When hexagonal DyHS (#187) is calculated with r2SCAN+rVV10, the formation energy per atom is -1.84 eV/atom.
When monoclinic magnesium tantalum nitride (Mg2TaN3) (#12) is calculated with SevenNet-0 (machine-learned potential), the formation energy per atom is -1.15 eV/atom.